With DFT (r2SCAN), we obtain for Ti$_4$AuInC$_2$ in #187 an E above hull of 33 meV per atom, a cohesive energy of the solid of 5.73 eV/atom, a D(E$_F$) of 0.61 per eV per atom, an unenhanced Sommerfeld coefficient γ of 11.44 mJ/(mol K²), a mass density of 7.59 g cm⁻³ and a ΔH$_f$ (incl. SOC) of -0.762 eV/atom. Calculations on Zr$_2$TiC$_3$ in #71 with PBEsol+DMFT yield an electronic heat capacity coefficient of 2.082 mJ/(mol K²). With PBEsol+DMFT at 600 K with a fixed double counting, we obtain for Fe$_5$B$_3$ in #140 a magnetic-ion contribution to the states at the poorer edge of the DMFT gap (0 if there is no gap or a wide band sets it) of 0.00 % and an electronic heat capacity coefficient by DMFT of 104.8 mJ/(mol K²). With r2SCAN, harmonic, we obtain for Ba7Ca8SnO16 in Pmn21 an upper bound over lower bound of the lowest forbidden phonon frequency range (DFT-r2SCAN, 1 if there is none) of 1, a r2SCAN zero-point vibrational energy of 44.7 meV per atom and a vibrational entropy S$_{vib}$ at 298 K (r2SCAN) of 867 J/(mol K). Calculations on SrTm$_2$O$_4$ in #62 with r2SCAN, quasi-harmonic to first order, at constant pressure, with the electrons' part, if any yield a r2SCAN-calculated heat capacity Cp at 300 K of 147.7 J/(mol K). With PBEsol+DMFT, we obtain for WRh in Pmma an electronic heat capacity coefficient of 3.452 mJ/(mol K²). Calculations on Ti$_2$Pt$_2$InSb in #122 with DFT (r2SCAN) yield a vib. entropy (50 K) of 19.8 J/(mol K), a vib. entropy (100 K) of 66.6 J/(mol K), a vib. entropy (200 K) of 146.4 J/(mol K), a vib. entropy (298 K) of 201.0 J/(mol K), a vib. entropy (600 K) of 302.4 J/(mol K) and a vib. entropy (1000 K) of 378.0 J/(mol K). Calculations on the Fe$_5$NiAl$_6$ (010) surface in #65 (6.0 Å film) with PBEsol+DMFT yield an electronic heat capacity coefficient of 184.7 mJ/(mol K²). With PBEsol+DMFT, we obtain for LaTiRh$_2$Zn in #119 an electronic heat capacity coefficient of 7.720 mJ/(mol K²). Calculations on BaSrPd$_2$Zn$_2$ in #164 with DFT (r2SCAN) yield an E above hull of 0.0 meV per atom, a cohesive energy of the solid of 3.06 eV/atom, a D(E$_F$) of 0.44 per eV per atom, an unenhanced Sommerfeld coefficient γ of 6.24 mJ/(mol K²) and a mass density of 6.24 g cm⁻³. Calculations on SrCuBS$_4$ in #82 with harmonic phonons in HSE06 (with r2SCAN's Born charges) yield a vibrational entropy at 298 K (HSE06) of 182.0 J/(mol K), a heat capacity at 298 K in the harmonic approximation (HSE06) of 148.4 J/(mol K), an upper-to-lower edge frequency ratio of the lowest phonon band gap (HSE06, 1 if no gap) of 1.06, a HSE06 hybrid-functional frequency of the top Gamma-point mode excluding the LO shift of 606 cm⁻¹, a minimum phonon frequency ω$_{min}$ from the HSE06 hybrid functional (negative if imaginary, otherwise 0) of 0 cm⁻¹ and a lowest HSE06 optical phonon frequency at Γ (negative if imaginary) of 97 cm⁻¹. With PBEsol+DMFT, we obtain for MgVCo$_4$Ga$_2$ in #123 an electronic heat capacity coefficient of 28.512 mJ/(mol K²). Calculations on BaN$_2$ in #139 with DFT (r2SCAN) yield a softest optical mode frequency at q = 0 (negative if unstable) of 221.2 cm⁻¹, a linear CTE α$_{avg}$ (300 K) of 15.98 ppm/°C, a CTE perpendicular to c at 300 K of 18.87 ppm/°C, an α$_c$ at 300 K of 10.20 ppm/°C, a Grüneisen γ(300 K) of 1.584 and an isobaric heat capacity at 300 K of 63.39 J/(mol K). With r2SCAN with the coupling to phonons, we obtain for AlB2-type VB$_2$ in #191 a Sommerfeld coefficient γ (r2SCAN, SOC-corrected where applicable) of 3.79 mJ/(mol K²). Experimentally, VB2 (P6/mmm) has a Sommerfeld coefficient of 4.74 mJ/(mol K²). With r2SCAN, harmonic, at constant volume, we obtain for NaNb$_3$O$_8$ in #72 a harmonic heat capacity at 298 K by r2SCAN of 224 J/(mol K). With PBEsol+DMFT, we obtain for Ru2Ir9Co in P4/mmm (-2.4% biaxial strain in the (001) plane) an electronic heat capacity coefficient of 27.32 mJ/(mol K²). Calculations on Ti$_2$Pd$_3$ in #12 with DFT (r2SCAN) yield an E above hull of 34 meV per atom, a cohesive energy of the solid of 4.92 eV/atom, a D(E$_F$) of 0.75 per eV per atom, an unenhanced Sommerfeld coefficient γ of 8.85 mJ/(mol K²) and a mass density of 9.01 g cm⁻³. With DFT-PBEsol, we obtain for PbHfO$_3$ in #161 a linear CTE α$_{avg}$ (300 K) of 3.610 ppm/°C, a Grüneisen γ(300 K) of 0.528, an isobaric heat capacity at 300 K of 105.00 J/(mol K) and a third-law entropy at 298.15 K of 142.25 J/(mol K). With PBEsol+DMFT, we obtain for Pb2SnNb3O9 in Cmmm (+3.38% shear strain between [100] and [001]) an electronic heat capacity coefficient of 16.35 mJ/(mol K²). With DFT (r2SCAN), we obtain for Sc5Co4Au in P4/mmm an E above hull of 4 meV per atom, a cohesive energy of the solid of 4.66 eV/atom, a D(E$_F$) of 0.35 per eV per atom, an unenhanced Sommerfeld coefficient γ of 8.3 mJ/(mol K²) and a mass density of 6.69 g cm⁻³. With PBEsol+DMFT, we obtain for a (001) film of MgScNi (about 8 Å thick (on the ordered crystal's own axes), with Cd for the outermost Mg) an electronic heat capacity coefficient of 6.729 mJ/(mol K²). Calculations on Zr2Ag4Zn3 in Fmmm with DFT (r2SCAN) yield an E above hull of 3 meV per atom, a cohesive energy of the solid of 3.23 eV/atom, a D(E$_F$) of 0.43 per eV per atom, an unenhanced Sommerfeld coefficient γ of 9.18 mJ/(mol K²) and a mass density of 8.85 g cm⁻³. Calculations on YZn$_2$In in #51 with DFT (r2SCAN) yield an E above hull of 85 meV per atom, a cohesive energy of the solid of 2.76 eV/atom, a D(E$_F$) of 0.33 per eV per atom, an unenhanced Sommerfeld coefficient γ of 3.12 mJ/(mol K²) and a mass density of 6.88 g cm⁻³. Calculations on Ti4CoNiAs2 in Pm with DFT (r2SCAN) yield an E above hull of 89 meV per atom, a cohesive energy of the solid of 4.95 eV/atom, a D(E$_F$) of 0.59 per eV per atom, an unenhanced Sommerfeld coefficient γ of 11.20 mJ/(mol K²) and a mass density of 6.43 g cm⁻³. Calculations on TiMoIr3Co3 in P-4m2, no. 115 with PBEsol+DMFT yield an electronic heat capacity coefficient of 15.328 mJ/(mol K²). Calculations on MgZn2-type KAu$_2$ with DFT (r2SCAN) yield an E above hull of 0.0 meV per atom, a cohesive energy of the solid of 2.90 eV/atom, a D(E$_F$) of 0.22 per eV per atom, an unenhanced Sommerfeld coefficient γ of 1.56 mJ/(mol K²), a mass density of 10.53 g cm⁻³ and a ΔH$_f$ (incl. SOC) of -0.321 eV/atom. Calculations on YFeC$_2$ in #129 with PBEsol+DMFT yield an electronic heat capacity coefficient of 12.472 mJ/(mol K²). Calculations on ScHf$_4$Al in #12 with DFT (r2SCAN) yield an E above hull of 98 meV per atom, a cohesive energy of the solid of 5.59 eV/atom, a D(E$_F$) of 0.72 per eV per atom, an unenhanced Sommerfeld coefficient γ of 10.26 mJ/(mol K²), a mass density of 10.24 g cm⁻³ and a ΔH$_f$ (incl. SOC) of -0.086 eV/atom. With DFT (r2SCAN), we obtain for Rh4Sn3Sb in Pm an E above hull of 1 meV per atom, a cohesive energy of the solid of 4.78 eV/atom, a D(E$_F$) of 0.46 per eV per atom, an unenhanced Sommerfeld coefficient γ of 8.64 mJ/(mol K²), a mass density of 9.91 g cm⁻³ and a ΔH$_f$ (incl. SOC) of -0.515 eV/atom. With DFT (r2SCAN), we obtain for Ti$_8$IrSn$_2$ in #71 an E above hull of 95 meV per atom, a cohesive energy of the solid of 5.02 eV/atom, a D(E$_F$) of 0.82 per eV per atom, an unenhanced Sommerfeld coefficient γ of 21.3 mJ/(mol K²), a mass density of 6.88 g cm⁻³ and a ΔH$_f$ (incl. SOC) of -0.370 eV/atom. Calculations on YSc$_2$HfN$_4$ in #10 with DFT (r2SCAN) yield an E above hull of 50 meV per atom, a cohesive energy of the solid of 6.78 eV/atom, a D(E$_F$) of 0.15 per eV per atom, an unenhanced Sommerfeld coefficient γ of 2.72 mJ/(mol K²), a mass density of 7.05 g cm⁻³ and a ΔH$_f$ (incl. SOC) of -2.065 eV/atom. With DFT (r2SCAN), we obtain for MoCo3Al2 in P4/mmm an E above hull of 43 meV per atom, a cohesive energy of the solid of 4.81 eV/atom, a D(E$_F$) of 0.35 per eV per atom, an unenhanced Sommerfeld coefficient γ of 4.98 mJ/(mol K²) and a mass density of 7.50 g cm⁻³.